First-principles data

Task: estimate the r²SCAN result for intermetallic BaNi₄Ga₆ (space group P6̄m2, No. 187).
Answer: average partial charge on barium by Bader partitioning 1.15 e, average partial charge on nickel by Bader partitioning -0.49 e and average partial charge on gallium by Bader partitioning 0.13 e

Task: estimate the r²SCAN+rVV10 result for C5H3CoN8NaO2 (space group C2/c).
Answer: average partial charge on sodium by Bader partitioning 0.89 e, average partial charge on cobalt by Bader partitioning 1.33 e, average partial charge on carbon by Bader partitioning 0.80 e, average partial charge on oxygen by Bader partitioning -1.28 e, average partial charge on nitrogen by Bader partitioning -0.50 e and average partial charge on hydrogen by Bader partitioning 0.12 e